[DFT (r2SCAN)] Zn₂Sc₆O in Fm3̄m, No. 225, in the Mg₂Sc₆O lattice: frequency of the lowest Γ-point optical mode (negative values denote imaginary frequencies) = -65.26 1/cm
[MACE-MPA-0 (machine-learned potential)] chalcopyrite cadmium silicon arsenide, +1.5% shear deformation between [110] and [001]: frequency of the lowest Γ-point optical mode (negative values denote imaginary frequencies) = 45.13 1/cm
[DFT (r2SCAN)] K₂CaCdSb₂ in P4̄m2, No. 115, -1.2% [100] uniaxial strain: frequency of the lowest Γ-point optical mode (negative values denote imaginary frequencies) = 71.73 1/cm
[DFT (r2SCAN)] Mn₃HgSe₂Te₂ in P3m1, No. 156 (remark: not the ground state): frequency of the lowest Γ-point optical mode (negative values denote imaginary frequencies) = 21.66 1/cm
[DFT (r2SCAN)] Y₂InSbO₇ in Ama2, No. 40: frequency of the lowest Γ-point optical mode (negative values denote imaginary frequencies) = 92.61 1/cm, mean clamped-ion dielectric constant = 4.026, n_∞ (orientational average) = 2.006
[r²SCAN+D3(BJ)] ordered Zr₀.₅Ti₀.₅PtSi in P4̄m2, No. 115, -0.8% equibiaxial strain in (100): frequency of the lowest Γ-point optical mode (negative values denote imaginary frequencies) = 106.8 1/cm, mean clamped-ion dielectric constant = 15.59, n_∞ (orientational average) = 3.948
[DFT (PBEsol)] CaLaAgSeTe₂ in Cmcm, No. 63, in the SrLaAgSeTe₂ lattice: frequency of the lowest Γ-point optical mode (negative values denote imaginary frequencies) = 38.58 1/cm
[PET-OMat-S (machine-learned potential)] La₂PtAu in Pmc2₁, No. 26: frequency of the lowest Γ-point optical mode (negative values denote imaginary frequencies) = 48.15 1/cm
[DFT (r2SCAN)] LiNi₂Si in Fm3̄m, No. 225: frequency of the lowest Γ-point optical mode (negative values denote imaginary frequencies) = 203.2 1/cm, electron-phonon mass enhancement parameter λ = 0.285, electron MFP at 300 K = 13.71 nm
[hybrid DFT (HSE06)] ScPtPd₂ in P4/mmm, No. 123, at 10 GPa: frequency of the lowest Γ-point optical mode (negative values denote imaginary frequencies) = 138.3 1/cm
[PET-OMat-S (machine-learned potential)] Ca₂RhNiZn in Imm2, No. 44: frequency of the lowest Γ-point optical mode (negative values denote imaginary frequencies) = 98.84 1/cm
[MACE-MPA-0 (machine-learned potential)] In₃Al₄P₄Sb₃ in R3m, No. 160: frequency of the lowest Γ-point optical mode (negative values denote imaginary frequencies) = 18.14 1/cm
[DFT (r2SCAN)] AgGeNO in Pmmn: frequency of the lowest Γ-point optical mode (negative values denote imaginary frequencies) = 39.79 1/cm
[hybrid DFT (HSE06)] MgCd4Se5 in I-4: frequency of the lowest Γ-point optical mode (negative values denote imaginary frequencies) = 51.28 1/cm
[DFT (PBEsol)] Zr₆Ga₂FeN₃ in C2/m, No. 12: frequency of the lowest Γ-point optical mode (negative values denote imaginary frequencies) = 55.57 1/cm
[PET-OMat-S (machine-learned potential)] AgCuHgSiSe₄ in I4̄, No. 82: frequency of the lowest Γ-point optical mode (negative values denote imaginary frequencies) = 27.86 1/cm